Simulation summary

## KAuSe in Cmcm
PBE results
calculated band gap: 1.81 eV

## LiCeRh₂P₂ in P-3m1
r2SCAN results
calculated band gap: 0.00 eV

## KCuAlF₆ in P-42₁m
r2SCAN+rVV10 results
calculated band gap: 1.51 eV

## CsBr2Cl in P4/mmm
r2SCAN+rVV10 results
calculated band gap: 2.05 eV

## SrBiI in P4/nmm
PBE results
calculated band gap: 0.00 eV

## HfF₂ in I4/mmm
r2SCAN results
calculated band gap: 0.00 eV

## SrPbS₂ in R-3m
HSE06 results
calculated band gap: 2.46 eV

## SnBrCl in Pnma
HSE06 results
calculated band gap: 3.40 eV

## Ba2Ti2Fe2As4O in I4/mmm
r2SCAN results
calculated band gap: 0.00 eV
measured: band gap = 0 eV (a metal, no gap)

## Cs₂AgVS₄ in Fddd
HSE06 results
calculated band gap: 2.41 eV

## K₄H₃(OH) in Cm
evGW0 results
calculated band gap: 6.82 eV

## Y₃MgN in Pm-3m
r2SCAN results
calculated band gap: 0.00 eV

## Tl2ZnBr4 in Pnma
r2SCAN+rVV10 results
calculated band gap: 3.96 eV

## Hg₃SO₄ in P2/c
HSE06 results
calculated band gap: 2.05 eV

## rhombohedral perovskite CsGeBr₃
HSE06+D3 results
calculated band gap: 1.56 eV

## double perovskite Cs2NaScCl6 in Fm-3m
HSE06+D3 results
calculated band gap: 5.59 eV

## Cs2AgSbF6 in R3m
HSE06 results
calculated band gap: 3.76 eV

## NaBaBi in P-62m
HSEsol results
calculated band gap: 0.89 eV

## Ge₃Si₇ in Imm2, at p = 2 GPa
GFN1-xTB (tight binding) results
calculated band gap: 0.25 eV
measured: Si0.7Ge0.3 (alloy, amorphous): optical gap = 1.5 eV (film, hydrogenated (a-SiGe:H), Tauc plot)

## Na₂HgO₂ in I4/mmm, at p = 2.5 GPa
HSE06@PBE results
calculated band gap: 2.98 eV

## RbNaCu₆S₄ in P-1
r2SCAN results
calculated band gap: 0.75 eV

## LuInGa₂O₆ in P31m
r2SCAN results
calculated band gap: 2.67 eV

## delafossite CuInO₂, at p = 6 GPa
r2SCAN results
calculated band gap: 0.89 eV

## B₂O₃ in P2
r2SCAN results
calculated band gap: 7.06 eV
measured: B2O3 (α, hexagonal, P3121): band gap = 9.0 eV

## La2ScLuO6 in Pm
HSE06 results
calculated band gap: 5.25 eV

## Li₃MgCo₄O₈ in R-3m
r2SCAN+U results
calculated band gap: 1.94 eV

## SrNbO₃F in Cmc2₁
HSE06 results
calculated band gap: 4.87 eV

## K₃Cr₄F₁₂ in R-3
HSE06+D3 results
calculated band gap: 3.15 eV

## AgAuYTlO₄ in P-6m2, 2/2 SL
HSE03 results
calculated band gap: 0.00 eV

## wurtzite ZnO in P63mc
HSE06@PBE results
calculated band gap: 2.57 eV
measured: band gap = 3.2 eV (wurtzite)

## PbCdO₃ in Pm-3m
r2SCAN+rVV10 results
calculated band gap: 0.00 eV

## GeSi₃C₄ in P3m1, -0.5% (0001) biaxial strain
GFN1-xTB (tight binding) results
calculated band gap: 2.61 eV